First-principles data

crystal; symmetry; system; method; remark; result
As2SeS2; P2_1/c, #14; Se antisite on the As site (Se(As)), site multiplicity 4, Wyckoff letter e, coordinates 0.05 0.13 0.28; r2SCAN+rVV10 with HSE06 band edges; -; "zero-phonon line for hole capture in charge state 0 1.02 eV; lattice relaxation energy for hole capture by the 0 charge state 0.62 eV; average vibrational quantum for hole capture by a center of charge 0 11 meV; lower bound on the electron–phonon coupling strength (Huang–Rhys S) for hole capture at defect charge 0 54.6; classical barrier for nonradiative hole capture in charge state 0 0.06 eV"
CoIn electrode on a-HfO2; -; -; r2SCAN meta-GGA; "a learned potential made the glass; this method failed a lab check: effective work function on HfO₂"; gate electrode EWF 4.035 eV
RbBiIF3; C2/m; -; r2SCAN meta-GGA; -; "Rb 4p orbital occupancy per atom 6.0; occupied Rb 4p band center relative to the valence band maximum -9.17 eV; Bi 6s orbital occupancy per atom 1.8; occupied Bi 6s band center relative to the valence band maximum -9.05 eV; Bi 6p orbital occupancy per atom 1.3; occupied Bi 6p band center relative to the valence band maximum -4.54 eV"
In4Sb3As; P-43m; (111) surface, ending in half a plane of In over In; r2SCAN+rVV10; -; work function Φ 4.19 eV
triclinic Nb2Se9(010)/rhombohedral MoS2(0001); -; -; r2SCAN+rVV10; -; "ideal work of separation 0.23 J m⁻²; minimum atom–atom distance between film and substrate 3.27 Å; interface dipole -0.10 eV"
BiTeSe3; P2_1/m, #11; -; HSE06 + spin-orbit coupling; -; "intrinsic electron or hole concentration at 300 K 2.6e+21 cm^-3; intrinsic electron or hole concentration at 600 K 2.6e+21 cm^-3; intrinsic electron or hole concentration at 900 K 2.6e+21 cm^-3"
ZnYCsSe3; Cmcm, #63; valence-band holes; r2SCAN + spin-orbit coupling; -; "peak thermoelectric power factor per relaxation time at 300 K 5.8 ×10¹⁰ W/(m K² s); peak thermoelectric power factor per relaxation time at 600 K 13 ×10¹⁰ W/(m K² s); peak thermoelectric power factor per relaxation time at 900 K 20 ×10¹⁰ W/(m K² s)"
In6Ir4La; I-42m, #121; -; r2SCAN meta-GGA; -; "V_zz at the La nucleus 14.9 ×10²¹ V/m²; La quadrupolar asymmetry parameter η_Q 0.00; La quadrupolar coupling constant C_Q (absolute value) 74.2 MHz; max. NQR freq. (La) 15.9 MHz"
GaZn2AgSr; Imm2, #44; same cell size and shape as SrMgZn2Ga; HSE06 hybrid DFT; -; calculated E_gap 0.00 eV
Cs2PbO3; Cmcm; -; HSE06+D3; -; "highest Γ-point phonon frequency without LO–TO splitting (HSE06) 618 1/cm; fraction of the total IR intensity in the strongest line (HSE06) 28 %; integrated molar absorption coefficient of the strongest IR line at the HSE06 level 799 km/mol per formula unit; volume-normalized sum of all IR mode intensities calculated with HSE06 21.95 km/mol per Å³; wavenumber of the most intense infrared band calculated with HSE06 392 1/cm"
Ru2IrSi3; P4/mmm; -; PBEsol+SOC; -; DOS within ~0.2 eV of E_F 0.514 states/eV per atom
PdLuAs; P-62m, #189; -; r2SCAN + spin-orbit coupling; The undoped crystal's own electrons and holes change the coefficient by 10 μV/K or more up to 10²⁰ per cm³ at 300 K, up to 10²¹ at 600 K and up to 10²¹ at 900 K, and the second set's often at heavier doping and lower temperature too. Those values, of which some even have their sign reversed, hang on the overlap, and on giving electrons and holes the same relaxation time. r2SCAN can close a real gap. HSE06 gives these bands no gap; "undoped electrical conductivity over relaxation time at 300 K 38 ×10¹⁸ per Ω m s; undoped electrical conductivity over relaxation time at 600 K 42 ×10¹⁸ per Ω m s; undoped electrical conductivity over relaxation time at 900 K 48 ×10¹⁸ per Ω m s"
AgRbF3; I4/mcm, #140; -; r2SCAN meta-GGA; -; "plasma frequency 2.53 eV; Fermi-surface rms average of v_F 4.24 ×10⁵ m/s; bulk resistivity × electron mean free path 34.4 ×10⁻¹⁶ Ω m²; minimum plasma frequency 2.27 eV; largest intraband plasma frequency 2.97 eV; ρ_0λ along the best axis 24.2 ×10⁻¹⁶ Ω m²"
CoFe3Nb2 (20-23); P6_3/mmc, #194; -; r2SCAN meta-GGA; -; specific surface energy 2.78 J m⁻²
SbSiSe3; R-3; (10-17) surface, ending in Se over Se (out of SiSe), Si (out of SiSe), SbSe and Se; r2SCAN+rVV10; -; specific surface energy 0.27 J m⁻²
MnAu2Al; Pmmm; on the lattice of MnAu2Ga; HSE06 hybrid DFT; -; calculated E_gap 0.00 eV